With r2SCAN meta-GGA, we obtain for MoZnN2 (space group P63mc, hexagonal) (at 300 K) a lattice thermal conductivity of 21 W/(m K), an isotopically pure lattice thermal conductivity of 22 W/(m K), a lattice thermal conductivity in 100 nm grains of 14 W/(m K), a lattice thermal diffusivity of 7.3 mm²/s, an isochoric heat capacity of 2.85 MJ/(m³ K) and a heat capacity weighted anharmonic linewidth percent of frequency of 1.2.
With r2SCAN+rVV10, we obtain for Y2Se2S (space group Immm, orthorhombic) (at 300 K) a lattice thermal conductivity of 8.3 W/(m K), an isotopically pure lattice thermal conductivity of 8.4 W/(m K), a lattice thermal conductivity in 100 nm grains of 5.3 W/(m K), a lattice thermal diffusivity of 5.8 mm²/s, an isochoric heat capacity of 1.43 MJ/(m³ K) and a heat capacity weighted anharmonic linewidth percent of frequency of 1.2.
With r2SCAN+rVV10, we obtain for SrBa2I6 (space group P-62m, hexagonal) (at 300 K) a lattice thermal conductivity (a) of 0.51 W/(m K), a lattice thermal conductivity (b) of 0.51 W/(m K) and a lattice thermal conductivity (c) of 0.62 W/(m K).
Calculations on Ti3Na2Cl8 (space group C2/m, monoclinic) (at 300 K) with r2SCAN+U yield a lattice thermal conductivity (a) of 1.9 W/(m K), a lattice thermal conductivity (b) of 1.9 W/(m K) and a lattice thermal conductivity (c) of 1.5 W/(m K).